- V3MoFe2 [P4/mmm, tetragonal]: DFT-r2SCAN average Bader volume per V atom 10.8 Å³, average Bader volume per Mo atom 17.3 Å³, average Bader volume per Fe atom 15.0 Å³
- MgCdSe2 [Cm, monoclinic]: r2SCAN+rVV10 and r2SCAN strongest IR peak position 283 cm^-1, intensity of the strongest IR band 194 km/mol, combined IR intensity of all vibrational modes 872 km/mol, highest polar LO phonon frequency 320 cm^-1
- SnSiSe3 [P2_1/c, monoclinic], fluorine atom occupying a selenium lattice site (F_Se), 4e site, x = 0.51, y = 0.72, z = 0.81, in the growth limit that most favours the defect: r2SCAN+rVV10 with HSE06 band edges formation energy at the VBM for charge state +1 0.06 eV, formation energy at the VBM for charge state -1 2.15 eV
- strontium carbonate [R3m, rhombohedral]: DFT-r2SCAN calculated Eg (direct) 5.341 eV
- ZnMgS (18.75% Zn)/ZnSeTe (18.75% Te) heterojunction (substrate: GaAs(001)): HSE06 with spin–orbit coupling Ec(ZnSe0.8125Te0.1875) - Ec(Zn0.1875Mg0.8125S) -0.350 eV, Ev(Zn0.1875Mg0.8125S) - Ev(ZnSe0.8125Te0.1875) -1.803 eV, calculated energy gap of Zn0.1875Mg0.8125S 4.159 eV, calculated energy gap of ZnSe0.8125Te0.1875 2.006 eV
- Ta4Co3Ru5Al4 [P-43m, cubic]: r2SCAN+SOC near-Fermi-level density of states (DOS, window half-width ≈ 0.4 eV) 0.255 states/eV per atom, largest single-site spin moment (m_max) 1.178 μ_B, maximum absolute local orbital moment 0.043 μ_B
- AlPS4 [C2/m]: rVV10 bulk modulus B0 33 GPa
- ErYCBr2 [P3m1, trigonal]: r2SCAN+rVV10 (remark: 4f levels left out) convex hull distance ΔE_hull 2 meV atom⁻¹, ρ_calc 6.11 g/cm3